Ta2MoH2 (C2/m) by r2SCAN meta-GGA -> E$_{f}$ -0.1 eV/atom
KCoO2 (P-3m1) by r2SCAN+U -> E$_{f}$ -1.3 eV/atom